DFT results

We ran DFT-r2SCAN on Th3Cd2C (Cmmm) and found that its volume of the unit cell (Z = 2) is 306.5 Å³.
When chalcopyrite FeCuS2 is calculated with DFT-r2SCAN, the volume of the unit cell (16 atoms) is 288.0 Å³.
When tetragonal BaTe3 (P-421m, no. 113) is calculated with r²SCAN+rVV10, the volume of the unit cell (8 atoms) is 280.2 Å³.
We ran DFT-r2SCAN on monoclinic VKO3 (Cm, no. 8) and found that its volume of the unit cell is 133.9 Å³ and its number of atoms in the cell is 10.
We ran HISS+SOC on orthorhombic NiHfSi2 (Pmn21, no. 31) and found that its volume of the unit cell is 110.2 Å³ and its number of formula units Z is 2.
We ran DFT (LDA) on cubic CdAuMg2 (Fm-3m, no. 225) and found that its volume of the unit cell (Z = 4) is 285.8 Å³.
We ran PBE+U on triclinic FeLiNaF5 (P-1, no. 2) and found that its volume of the unit cell is 205.9 Å³ and its number of atoms in the cell is 16.
We ran DFT-PBEsol on trigonal Cu2CaBaSi2 (P-3m1, no. 164) and found that its volume of the unit cell (6 atoms) is 130.3 Å³ and its volume per atom is 21.72 Å³.
When tetragonal HgCd4S5 (I-4m2, no. 119) is calculated with PET-OMAD-S (machine-learned potential), the volume of the unit cell is 497.0 Å³ and the number of formula units Z is 2.
When IrMn (Cmmm) is calculated with DFT-r2SCAN (remark: not the ground state), the volume of the unit cell (Z = 2) is 57.52 Å³ and the volume per atom is 14.38 Å³.
When cubic NbHf (Pm-3m, no. 221) is calculated with DFT-PBEsol, the volume of the unit cell is 38.32 Å³ and the number of atoms in the cell is 2.
We ran DFT-PBE on monoclinic Si2GeP4 (P21/m, no. 11) and found that its volume of the unit cell is 315.4 Å³ and its number of atoms in the cell is 14.
When cubic GaNiIrCd (F-43m, no. 216) is calculated with DFT (LDA), the volume of the unit cell (16 atoms) is 223.6 Å³ and the volume per atom is 13.98 Å³.
We ran DFT-r2SCAN on tetragonal Ni2TmP2 (I4/mmm, no. 139) and found that its volume of the unit cell is 135.5 Å³ and its number of formula units Z is 2.
We ran DFT-PBEsol on CaZn (Pm-3m) and found that its volume of the unit cell is 47.09 Å³ and its number of formula units Z is 1.
When C17H15PO4 (P1) is calculated with rVV10 (remark: doubtful: the cell isn't fully relaxed), the volume of the unit cell is 346.0 Å³ and the number of formula units Z is 1.
We ran DFT-HSE06 on tetragonal AgLuSr2F8 (I4/mmm, no. 139) and found that its volume of the unit cell is 367.6 Å³ and its number of atoms in the cell is 24.
When triclinic Hg5CdS2Se4 (P1, no. 1) is calculated with r²SCAN+D3(BJ), the volume of the unit cell is 333.1 Å³ and the number of formula units Z is 1.
We ran MS2 on cubic Pt6ZnMg (Fm-3m, no. 225) and found that its volume of the unit cell is 467.0 Å³ and its number of formula units Z is 4.
When TaWZr2S8 (P3m1) is calculated with GFN1-xTB (tight binding) (remark: doubtful: it relaxed to a cell whose proportions differ from the given one's by over 8%), the volume of the unit cell (Z = 1) is 228.6 Å³.
We ran DFT-HSE06 on rocksalt CdSe and found that its volume of the unit cell (Z = 4) is 183.9 Å³.
We ran DFT-r2SCAN on hexagonal Pb3CdZr5 (P63/mcm, no. 193) and found that its volume of the unit cell (Z = 2) is 409.5 Å³.
We ran r²SCAN+SOC on tetragonal Au2ZrHf (P4mm, no. 99) and found that its volume of the unit cell (4 atoms) is 77.99 Å³.
When orthorhombic RhLaO3 (Pnma, no. 62) is calculated with AM05, the volume of the unit cell (20 atoms) is 245.4 Å³ and the volume per atom is 12.27 Å³.
We ran DFT-PBEsol on hexagonal Al3NiY3Ge2 (P-62m, no. 189) and found that its volume of the unit cell (9 atoms) is 169.3 Å³ and its volume per atom is 18.81 Å³.
When tetragonal Hf3Ge2 (P4/mbm, no. 127) is calculated with PET-OMat (a learned potential that was trained on PBE), at its own relaxed structure and not DFT's, the volume of the unit cell is 189.6 Å³, the number of atoms in the cell is 10 and the volume per atom is 18.96 Å³.
We ran PET-OMat-S (machine-learned potential) on monoclinic MoTiGe2Si2 (C2, no. 5) and found that its volume of the unit cell is 176.7 Å³ and its number of atoms in the cell is 12.
When cubic Zn2Co6N (Fm-3m, no. 225) is calculated with DFT-r2SCAN, the volume of the unit cell is 385.2 Å³ and the number of atoms in the cell is 36.
We ran B3LYP on CsCl-type RhHf and found that its volume of the unit cell is 35.60 Å³, its number of atoms in the cell is 2 and its volume per atom is 17.80 Å³.
When Ni2Pt2GeSi3 (Pm) is calculated with DFT-PBE, the volume of the unit cell is 114.2 Å³ and the number of formula units Z is 1.
When tetragonal In6Ir (P4/mmm, no. 123) is calculated with PET-MAD-S 1.6 (machine-learned potential), the volume of the unit cell is 166.4 Å³ and the number of formula units Z is 1.
We ran DFT-r2SCAN on Heusler AlNbRu2 and found that its volume of the unit cell (Z = 4) is 233.1 Å³.